Simulation summary

According to revTPSS, ZnPtNb [P-6m2] has a volume of the unit cell (Z = 1) of 45.47 Å³.

At the DFT-PBEsol level, AlGa2ScN4 [P-42m] shows a volume of the unit cell of 94.70 Å³, a number of atoms in the cell of 8 and a volume per atom of 11.84 Å³.

According to DFT (r2SCAN), Sr3FeN3 [P63/m] has a volume of the unit cell (Z = 2) of 265.2 Å³.

At the DFT (r2SCAN) level, K3CsS2 [I-42d] shows a volume of the unit cell (24 atoms) of 886.4 Å³ and a volume per atom of 36.93 Å³.

According to DFT (r2SCAN), M-type lutetium orthotantalate [C2/c] has a volume of the unit cell of 285.6 Å³ and a number of formula units Z of 4.

According to DFT-PBE, B2 AuCd [Pm-3m] has a volume of the unit cell of 39.05 Å³, a number of formula units Z of 1 and a volume per atom of 19.52 Å³.

According to PET-OMAD-S (machine-learned potential), SnGaMg2Sr2 [P21/m] has a volume of the unit cell (12 atoms) of 339.2 Å³ and a volume per atom of 28.27 Å³.

According to hybrid DFT (HSE06), Mg2CdY3Cu3 [Amm2] has a volume of the unit cell of 387.1 Å³ and a number of atoms in the cell of 18.

At the r2SCAN+rVV10 level, NaSi3BO8 [P21] shows a volume of the unit cell of 306.3 Å³, a number of atoms in the cell of 26 and a volume per atom of 11.78 Å³.

According to hybrid DFT (HSE06), MgHgGe2As4 [I-4] has a volume of the unit cell (16 atoms) of 399.8 Å³.

According to DFT (r2SCAN), ReAlSi [I4mm] has a volume of the unit cell of 80.82 Å³ and a number of formula units Z of 2.

According to r2SCAN+D4, 1T-HfS2 [P-3m1] has a volume of the unit cell (Z = 1) of 68.34 Å³ and a volume per atom of 22.78 Å³.